indium(III) telluride (No. 12) by r2SCAN+rVV10 => DOS-weighted average of E − EF over occupied Te 5p states -2.04 eV
Na2VF5 (No. 15) by r2SCAN+U => ΔE_hull 2 meV/atom, density ρ 3.01 g/cm³
Mg2Cd3Te5 (R3m), -3% biaxial strain in the (10-10) plane, other dimensions held by DFT-r2SCAN => energy relative to the unstrained structure 18.27 meV/atom, average in-plane stress (σxx + σyy)/2 (tensile > 0) -2.993 GPa
BaAgLiSe2 (No. 67) by SevenNet-l3i5+D3(BJ) (machine-learned potential) (remark: without LO-TO splitting) => highest phonon wavenumber at q = 0 (without LO–TO splitting) 535 cm^-1
Mg2CoSi2 (No. 12) by DFT-r2SCAN => reflectance (λ = 450 nm) 50 %, reflectance (λ = 550 nm) 49 %, reflectance (λ = 633 nm) 47 %, reflectance (λ = 650 nm) 47 %
columbite-type zinc metavanadate, vanadium interstitial, in the growth environment that most promotes this defect by r2SCAN with HSE06 band edges (remark: further charges may be stable) => formation energy at the VBM for charge state +4 -7.26 eV, formation energy at the VBM for charge state +3 -4.83 eV, formation energy at the VBM for charge state +2 -2.44 eV, formation energy at the VBM for charge state +1 0.05 eV, formation energy at the VBM for charge state 0 2.71 eV
Hf5Te4 (No. 87) by DFT-PBEsol => RMS Fermi speed 0.33 ×10⁶ m/s, logarithmic average phonon frequency ω_log 10 meV, coupling-weighted RMS phonon energy 13 meV, EPC constant λ × second moment of the phonon energy ⟨ω²⟩ 68 meV², phonon energy at which the cumulative electron-phonon coupling λ(ω) reaches half its total 11 meV, highest phonon energy ħω_max 24 meV
disilicon dinitride oxide (No. 60) by DFT-r2SCAN => magnetic moment 0.0 μ_B/atom
RuAu2O5 (No. 107) by r2SCAN+D3(BJ) => computed energy gap 0.0 eV
Mg2ScMoO6 (No. 1) by r2SCAN+U (remark: without LO-TO splitting) => highest phonon wavenumber at q = 0 (without LO–TO splitting) 775 cm^-1
Y2ScGe2 (P4/mbm) by DFT-r2SCAN => μ_0M_s 0.055 T, Fermi-level spin polarization 1 %
BaLaZnRuO6 (No. 82) by DFT-r2SCAN => Vzz(Ba) -6.70 ×10²¹ V/m², Ba quadrupolar asymmetry parameter ηQ 0.04, magnitude of CQ(Ba) 38.2 MHz, frequency of the uppermost Ba NQR line 19.1 MHz, Vzz(La) -13.6 ×10²¹ V/m², La quadrupolar asymmetry parameter ηQ 0.01
Sc4AsO2 (Cccm) by DFT-r2SCAN => density of states at the Fermi level 0.47 per eV per atom
W2MoNi (No. 225), at the lattice parameters of Ti2MoNi by DFT (LDA) => largest single-site spin moment (m_max) 0.000 μ_B
nitryl fluoride (No. 15) by r2SCAN+rVV10 => magnetic moment 0.0 μ_B/atom
TaTeS (No. 11) by r2SCAN+rVV10 => density of states at the Fermi level with spin-orbit coupling 0.49 per eV per atom
NaNbO3 (P4mm) by DFT-r2SCAN => optical transition energy (median) 6.101 eV
K2AuTlO (No. 11) by r2SCAN+rVV10 => effective mass of holes in a direction inclined at 4° to [101] 0.39 m0, effective mass of holes in a direction inclined at 2° to [10−1] 1.6 m0, effective hole mass parallel to b 2.2 m0
MgRh2Sb (No. 123) by DFT-r2SCAN => Vzz(Sb) -0.98 ×10²¹ V/m², Sb quadrupolar asymmetry parameter ηQ 0.00, magnitude of CQ(Sb) 12.8 MHz, frequency of the uppermost Sb NQR line 3.85 MHz
Ir2Ru (No. 71) by SevenNet-l3i5 (machine-learned potential) (remark: without LO-TO splitting) => highest phonon wavenumber at q = 0 (without LO–TO splitting) 189 cm^-1
TiV3W4 (No. 47) by DFT-r2SCAN => reflectance (λ = 450 nm) 54 %, reflectance (λ = 550 nm) 56 %, reflectance (λ = 633 nm) 56 %, reflectance (λ = 650 nm) 56 %
CuTi2O5 (No. 15) by DFT-r2SCAN => G-modulus 70.1 GPa, elastic modulus 185 GPa, Poisson's ratio (μ) 0.32, density ρ 4.71 g/cm³, modulus of hydrostatic compression 169 GPa, universal anisotropy index A^U 0.43
MnSc2PuO8 (Cmmm) by DFT-r2SCAN => electron density-of-states effective mass 1.0 m0, electron effective density of states (Nc) at room temperature 2.6e+19 cm⁻³, ΔE to next CB (same spin) 0.30 eV, absolute energy difference between the majority- and minority-spin conduction band edges 0.75 eV, hole effective mass 3.1 m0, valence band DOS mass 6.9 m0
KTi2Cl7 (No. 11) by r2SCAN+U+rVV10 => formation energy -2.0 eV/atom